With DFT-r2SCAN, we obtain for Li2Mn4Au3 in No. 5 a conventional cell volume of 556.6 Å³, a number of atoms in the cell of 36 and a volume per atom of 15.46 Å³.
With SevenNet-0 (machine-learned potential), we obtain for ordered RuP0.5As0.5 in No. 31 a volume of the conventional unit cell (8 atoms) of 117.0 Å³.
Calculations on InAl3P2Bi2 in Amm2 with DFT-PBEsol yield a cell volume of 429.5 Å³ and a number of atoms in the cell of 16.
With DFT-PBEsol, we obtain for Na3Cu7S7 in No. 160 a unit cell volume (hexagonal axes, Z = 3) of 861.9 Å³.
Calculations on Nb2CN in No. 123 with PET-OMat-S (machine-learned potential) yield a unit cell volume of 45.00 Å³, a number of atoms in the cell of 4 and a volume per atom of 11.25 Å³.
With DFT (LDA), we obtain for Ti2Mo2C3 in No. 12 a conventional cell volume of 152.0 Å³ and a number of atoms in the cell of 14.
Calculations on Au3PSe4 in No. 31 with DFT-r2SCAN yield a cell volume V (Z = 2) of 396.1 Å³.
With DFT-HSE06, we obtain for Ba4Zn6TlInSn8 in I-42m a unit cell volume of 1092 Å³ and a number of atoms in the cell of 40.
With DFT-r2SCAN, we obtain for WC-type TaC in No. 187 a conventional cell volume of 23.04 Å³, a number of atoms in the cell of 2 and a volume per atom of 11.52 Å³.
With rVV10, we obtain for SiSH2 in No. 8 a unit-cell volume of 142.2 Å³ and a number of atoms in the cell of 8.
With HSE06+D3, we obtain for Sr3Bi2Se6 in No. 63 a unit cell volume of 1249 Å³ and a number of atoms in the cell of 44.
With r2SCAN+rVV10, we obtain for Mn2RhIn in No. 216 (remark: not the ground state) a conventional cell volume of 250.5 Å³ and a number of formula units Z of 4.
With DFT-PBEsol, we obtain for CaMgSi in No. 62 a unit cell volume of 267.6 Å³, a number of atoms in the cell of 12 and a volume per atom of 22.30 Å³.
With r2SCAN+D4, we obtain for LuLi2GaS4 in No. 82 a unit cell volume of 351.5 Å³ and a number of formula units Z of 2.
Calculations on Sr2BiNbO6 in No. 123 with DFT-PBE yield a conventional cell volume (10 atoms) of 155.9 Å³.
Calculations on ordered AgGa0.5In0.5S2 in No. 82 with PET-OMAD-S (machine-learned potential) yield a volume of the unit cell of 358.3 Å³, a number of atoms in the cell of 16 and a volume per atom of 22.40 Å³.
Calculations on rock-salt InN in No. 225 with PET-OMat-S (machine-learned potential) yield a conventional cell volume of 104.7 Å³, a number of atoms in the cell of 8 and a volume per atom of 13.09 Å³.
With DFT-HSE06, we obtain for ordered La3SbSe1.5S0.5 in No. 5 a unit cell volume (24 atoms) of 716.3 Å³.
With DFT-r2SCAN, we obtain for Ba3HfTa4O15 in Pc a unit cell volume (Z = 2) of 646.3 Å³.
Calculations on MgCo4P12O36 in No. 1 with DFT-r2SCAN yield a volume of the conventional unit cell of 611.1 Å³ and a number of atoms in the cell of 53.
With DFT-r2SCAN, we obtain for MnSnO3 in No. 161 a cell volume (hexagonal axes, 30 atoms) of 351.9 Å³.
With PBE+D3, we obtain for trigonal Te in No. 152 a unit-cell volume of 100.1 Å³ and a number of atoms in the cell of 3.
With SevenNet-0 (machine-learned potential), we obtain for MgSn2O5 in No. 63 a cell volume (32 atoms) of 433.1 Å³.
With r2SCAN+D3, we obtain for Cu3TaTe4 in No. 215 a conventional cell volume (Z = 1) of 204.7 Å³.